Computed values

GGA-PBEsol run on BaPbTi2O6 [P4/mmm] finished: cell volume V = 123.2 Å³, number of atoms in the cell = 10